Computed values

| Crystal | Symmetry | System | Method | Remark | Result |
|---|---|---|---|---|---|
| beta-Si3N4 | P63/m | P on Si's site next to Si on N's site | DFT-r2SCAN | P_Si–Si_N(0) can rearrange into a lower defect; P_Si–Si_N(-1) can rearrange into a lower defect; P_Si–Si_N can rearrange into a lower defect | ε(0/-) − Ev 1.79 eV |
| amorphous silicon-tellurium (25 at.% Si and 75 at.% Te) | - | - | r2SCAN+rVV10 | a learned potential made the glass; its conductivities tend to be high | k_min(300 K) in the Cahill-Pohl model 0.23 W/m·K; high-temperature limit of the Cahill-Pohl minimum thermal conductivity 0.23 W/m·K; longitudinal acoustic (LA) sound velocity vLA 2.14 km s⁻¹; shear sound velocity 1.18 km s⁻¹ |
| NaGd2OsO6 | P21/c | - | DFT-r2SCAN | - | effective electron mass in the b direction 2.5 m₀; mn* at 21° to the bc-plane normal 4.8 m₀ |
| ScNiRhGe3 | I4/mmm | - | DFT-r2SCAN | - | Vzz at the Sc nucleus -0.78 ×10²¹ V/m²; ηQ(Sc) 0.00; magnitude of e²qQ/h at the Sc site 4.14 MHz; highest Sc NQR frequency 0.888 MHz; Vzz at the Ni nucleus -3.52 ×10²¹ V/m²; ηQ(Ni) 0.00 |
| Ca3Al2Ge4 | C2/m | - | DFT-r2SCAN | - | cell volume per atom 23 Å³ per atom |
| Cu2CdSnS4 | Pmn21 | self-trapped electron | DFT-r2SCAN | no self-trapped carrier was found | E_trap 0.00 eV |
| Ba3RhPt6B2 | R-3m | - | DFT-r2SCAN | - | plasma frequency 2.89 eV; Fermi velocity vF (rms) 3.77 ×10⁵ m/s; bulk resistivity × electron mean free path 25.6 ×10⁻¹⁶ Ω m²; ħω_p,min 2.54 eV; largest intraband plasma frequency 3.50 eV; best-axis ρλ 17.5 ×10⁻¹⁶ Ω m² |
| Pb3SnS4 | P4/mmm | - | DFT-r2SCAN | - | ΔHf -0.6 eV atom⁻¹ |